Simulation summary

At the PET-OMat-S (machine-learned potential) level, Ge₅C in Imm2 shows a volume of the conventional unit cell of 231.1 Å³ and a number of formula units Z of 2.

According to PBE, MoSi2-type Hf2Cu in I4/mmm has a cell volume V of 113.2 Å³ and a number of formula units Z of 2.

According to rev-vdW-DF2, epsilon-molybdenum trioxide has a cell volume (Z = 2) of 102.0 Å³.

According to r²SCAN, NbMoSi2N5 in P3m1 has a unit cell volume (9 atoms) of 95.76 Å³ and a volume per atom of 10.64 Å³.